DFT results

At the r²SCAN+rVV10 level, 1L-CF/1L-CdI2 shows an interlayer binding energy per unit area of 10.7 meV Å⁻² and an interface spacing of 3.23 Å.

According to r²SCAN+rVV10, 1L-In2Se3-tet/1L-MoTe2 has an interlayer binding energy per unit area of 14.3 meV Å⁻², an interface spacing of 3.69 Å and an interface dipole of 0.0475 eV.

According to r²SCAN+rVV10, 1L-HfSe2/1L-MoS2 has an interlayer binding energy per unit area of 15.7 meV Å⁻², an interface spacing of 3.41 Å and an interface dipole of 0.00195 eV.

According to r²SCAN+rVV10, 1L-MoxW1−xS2 (x = 0.5)/1L-MoTeSe has an interlayer binding energy per unit area of 17.6 meV Å⁻², an interface spacing of 3.44 Å and an interface dipole of -0.00813 eV.

According to r²SCAN+rVV10, CdBr2 on PdS2 has an interlayer binding energy per unit area of 11.5 meV Å⁻², an interface spacing of 3.35 Å and an interface dipole of -0.0613 eV.

At the r²SCAN+rVV10 level, 1L-HfS2/1L-WS2 shows an interlayer binding energy per unit area of 15.8 meV Å⁻², an interface spacing of 3.40 Å and an interface dipole of 0.0269 eV.

At the r²SCAN+rVV10 level, WSTe on PtSSe shows an interlayer binding energy per unit area of 16.3 meV Å⁻², an interface spacing of 3.72 Å and an interface dipole of -0.146 eV.

According to r²SCAN+rVV10, 1L-GaS/1L-Bi2Se3 has an interlayer binding energy per unit area of 12.8 meV Å⁻², an interface spacing of 3.44 Å and an interface dipole of -0.0624 eV.

According to r²SCAN+rVV10, 1L-arsenene/1L-SnSe has an interlayer binding energy per unit area of 19.51 meV Å⁻², an interface spacing of 3.294 Å and an interface dipole of 0.049 eV.

At the r²SCAN+rVV10 level, 1L-PtTeS/1L-MoxW1−xSe2 (x = 0.25) (remark: unreliable, as it has next to no gap) shows an interlayer binding energy per unit area of 16.5 meV Å⁻², an interface spacing of 3.35 Å and an interface dipole of 0.248 eV.

At the r²SCAN+rVV10 level, 1L-PbFI/1L-MoTe2 shows an interlayer binding energy per unit area of 12.67 meV Å⁻² and an interface spacing of 3.867 Å.

According to r²SCAN+rVV10, 1L-CdI2/1L-Cu2WS4 has an interlayer binding energy per unit area of 10.27 meV Å⁻², an interface spacing of 3.508 Å and an interface dipole of -0.052 eV.

At the r²SCAN+rVV10 level, 1L-MoxW1−xSe2 (x = 0.25)/1L-Bi2Te3 shows an interlayer binding energy per unit area of 15.3 meV Å⁻², an interface spacing of 3.61 Å and an interface dipole of -0.0405 eV.

According to r²SCAN+rVV10, 1L-CF/1L-InSe has an interlayer binding energy per unit area of 11.8 meV Å⁻² and an interface spacing of 3.05 Å.

According to r²SCAN+rVV10, 1L-AlOCl/1L-MoSe2 has an interlayer binding energy per unit area of 12.8 meV Å⁻², an interface spacing of 3.47 Å and an interface dipole of -0.0981 eV.

At the r²SCAN+rVV10 level, 1L-MgAl2S4/1L-MoSi2N4 shows an interlayer binding energy per unit area of 16.3 meV Å⁻² and an interface spacing of 3.37 Å.

At the r²SCAN+rVV10 level, 1L-MoSe2/1L-GaS shows an interlayer binding energy per unit area of 14.68 meV Å⁻², an interface spacing of 3.512 Å and an interface dipole of 0.038 eV.

According to r²SCAN+rVV10, 1L-Bi2Te2Se/1L-WSe2 has an interlayer binding energy per unit area of 15.3 meV Å⁻² and an interface spacing of 3.62 Å.

At the r²SCAN+rVV10 level, Mg(OH)2 on PbI2 shows an interlayer binding energy per unit area of 9.75 meV Å⁻², an interface spacing of 2.54 Å and an interface dipole of -0.0945 eV.

According to r²SCAN+rVV10, 1L-WSe2/1L-PtSe2 has an interlayer binding energy per unit area of 16.1 meV Å⁻², an interface spacing of 3.54 Å and an interface dipole of -0.104 eV.

According to r²SCAN+rVV10, 1L-BiTeBr/1L-BiOBr has an interlayer binding energy per unit area of 9.89 meV Å⁻² and an interface spacing of 3.415 Å.

At the r²SCAN+rVV10 level, 1L-Cu2WS4/1L-In2Se3-tet shows an interlayer binding energy per unit area of 11.5 meV Å⁻², an interface spacing of 3.33 Å and an interface dipole of 0.0382 eV.

At the r²SCAN+rVV10 level, 1L-ZrS2/1L-WSeTe (remark: unreliable, as it has next to no gap) shows an interlayer binding energy per unit area of 16.53 meV Å⁻², an interface spacing of 3.567 Å and an interface dipole of 0.603 eV.

At the r²SCAN+rVV10 level, 1L-HfSe2/1L-PtS2 shows an interlayer binding energy per unit area of 14.4 meV Å⁻², an interface spacing of 3.37 Å and an interface dipole of -0.0177 eV.